Calculated properties

Crystal; Symmetry; Theory; Result
Pd3Au; Cmmm; EAM (force field); volume of the conventional unit cell (Z = 2) 122.2 Å³
AlIn3Si2S2; C2, #5; LDA; unit cell volume (16 atoms) 395.3 Å³
Nb3Si2; P4/mbm; r²SCAN; "volume of the unit cell 158.7 Å³; number of formula units Z 2"
AuTlSe2; I-4m2, #119; GGA-PBEsol; cell volume (8 atoms) 195.4 Å³
Fe3Co2Ir3; R-3m, #166; r²SCAN; "conventional cell volume (hexagonal axes) 313.2 Å³; number of formula units Z 3"
La3CoAl2O9; P4/mmm, #123; MACE-MPA-0 (machine-learned potential); "unit cell volume 168.9 Å³; number of formula units Z 1"
TlSbF4; C2, #5; r²SCAN; "volume of the unit cell (Z = 2) 233.8 Å³; volume per atom 19.48 Å³"
Ni3Fe2TiO8; P4332, #212; r2SCAN+U; unit cell volume (56 atoms) 582.4 Å³
KBi3O4Cl2; Cmcm, #63; r²SCAN; unit cell volume (Z = 4) 788.8 Å³
RuIr; Pmma, #51; MACE-MPA-0 (machine-learned potential); conventional cell volume (Z = 2) 56.35 Å³
Ba2O5I; C2, #5; GGA-PBEsol; volume of the unit cell (16 atoms) 329.0 Å³
Na3CaYSe4; P-43m; GGA-PBEsol; conventional cell volume (Z = 1) 272.3 Å³